| Compound | Space group | Theory | Result |
|---|---|---|---|
| rock-salt CGe | Fm-3m, No. 225 | LAK | unit cell volume (8 atoms) 82.79 Å³ |
| Al2STe2 | Imm2, No. 44 | HSE06 | unit cell volume (10 atoms) 297.6 Å³ |
| BaGeLi2O4 | I-42m, No. 121 | rigid-ion Morse (force field) | unit cell volume 208.4 Å³; number of formula units Z 2 |
| InNaO | P4/mmm | PET-MAD-S 1.6 (machine-learned potential) | unit cell volume (3 atoms) 48.96 Å³ |